Computed values

r²SCAN run on Ti₅VS₁₀ in P1̄ finished: volume of the unit cell = 296.2 Å³, number of formula units Z = 1, volume per atom = 18.51 Å³